First-principles data

r2SCAN+rVV10 run on B2NAs [P3m1, #156], fixed B2NP cell finished: DOS within ~0.4 eV of EF = 0.284 states/eV per atom
DFT-r2SCAN run on NiPtAl2 [P4/mmm] finished: density of states at the Fermi level with spin-orbit coupling = 0.36 per eV per atom, cohesive energy with SOC = 5.04 eV/atom
DFT-r2SCAN run on HfMnAs2 [P-6m2, #187] finished: Mn-projected spin moment magnitude from a calculation with spin-orbit coupling = 3.85 μB
DFT-r2SCAN run on ScZnGe [P6_3/mmc, #194] finished: average Bader charge of Sc = 1.54 e, average Bader charge of Zn = -0.32 e, average Bader charge of Ge = -1.22 e
r2SCAN+U run on KLi3Mn4F12 [Im-3, #204] finished: energy above the hull (EAH) = 39 meV per atom, density = 3.50 g/cm3
DFT-r2SCAN run on FeCo2InC [P4/mmm, #123] finished: imaginary part of the dielectric constant due to interband transitions at 3 eV = 9.1, imaginary part of the dielectric constant due to interband transitions at 5 eV = 11
DFT-r2SCAN run on ThHf2Fe9 [P6_3/mmc, #194] finished: average volume per atom = 15 A^3/atom
r2SCAN with HSE06 band edges run on LaCuHf2N4 [Cmcm, #63], La vacancy, atomic chemical potentials pinned by the products of host decomposition finished: defect formation energy at mid-gap = 3.31 eV
DFT-r2SCAN run on PtCu2Zn [Pmmn, #59] finished: lightness (L*) = 83, a* value = 0.00, CIE b* = 6, chroma C* = 6
DFT-HSE06 run on Li3BaNb4O12 [Im-3, #204] finished: DOS within ~0.4 eV of EF = 0.126 states/eV per atom
r2SCAN+SOC run on Cr3S4-type FeTi2S4 finished: m_orb(Ti) for M ∥ b = -0.012 μB
DFT-r2SCAN run on Er6MnTe2 [P-62m, #189] finished: enthalpy of formation = -0.7 eV/atom
r2SCAN+rVV10 run on CsCoScTe3 [Cmcm, #63] finished: dNN(Co–Te) = 2.57 Å, dNN(Sc–Te) = 2.93 Å, dNN(Cs–Te) = 3.80 Å
DFT-r2SCAN run on V10CuAu [C2/m], +4.5% shear strain between [010] and [100] finished: average distance from each atom to its closest neighbor = 2.482 Å, shortest bond length from Au to its first coordination sphere = 2.597 Å, maximum first-shell bond length around gold = 3.033 Å
r2SCAN+rVV10 run on LaY5Sb6 (010) [C2/m, #12], film 13.1 angstroms in thickness finished: workfunction = 4.1 eV
DFT-r2SCAN run on Sr2MnS2F2 [P-4m2], Fe substituting for Mn, 1 in 4 finished: lattice parameter along the a axis = 3.930 Å, c lattice constant = 8.784 Å, avg. dopant–NN distance (4 neighbors) = 2.375 Å, change in average atomic volume = -0.846 %
DFT-r2SCAN run on Ba6RhCuAu2 [R3, #146] finished: density of states at the Fermi energy = 0.52 per eV per atom
r2SCAN with HSE06 band edges run on monoclinic Dy2O3, S replacing O, on the 2a site, fractional coordinates 0, 0, 0 (remark: further charges may be stable) finished: zero-phonon energy for electron capture at a centre of charge +1 = 4.71 eV, lattice relaxation energy for electron capture by the +1 charge state = 0.57 eV, average phonon energy for electron capture in charge state +1 = 47 meV, lower bound on the Huang–Rhys factor S for electron capture in charge state +1 = 12.2, classical nonradiative multiphonon (NMP) barrier for electron capture in charge state +1 = 7.44 eV, emission peak energy for radiative electron capture in charge state +1 = 4.14 eV
DFT-r2SCAN run on BaCd(SeO3)2 [Pnma, #62] finished: energy offset between the first and second valence bands = 0.00 eV
DFT-r2SCAN run on Sr2Pd5Sb2 [P4/mmm, #123] finished: density = 8.00 g/cm3
DFT-PBEsol run on Sn2GeSe3 [C2/c] finished: calculated VBM–CBM gap = 0.0 eV
mBEEF run on TaNb7N4 [P3m1] finished: DOS within ~0.4 eV of EF = 0.434 states/eV per atom
DFT-r2SCAN run on BaNi2In [P6_3/mmc, #194] finished: principal EFG component Vzz at the Ba site = -13.8 ×10²¹ V/m², EFG asymmetry (Ba) = 0.00, Ba quadrupolar coupling constant CQ (absolute value) = 78.9 MHz, highest-frequency Ba NQR line = 39.5 MHz, principal EFG component Vzz at the Ni site = 4.10 ×10²¹ V/m², EFG asymmetry (Ni) = 0.00
DFT-r2SCAN run on CrPt5As [P4/mmm, #123] finished: density of states at the Fermi level with spin-orbit coupling = 0.77 per eV per atom